Calculated properties

Stillinger-Weber (force field) predicts that rhombohedral CdHgZn<sub>3</sub>Se<sub>5</sub> (R3m, No. 160) has a lowest optical phonon at the zone centre (negative if imaginary) of 34.52 cm⁻¹.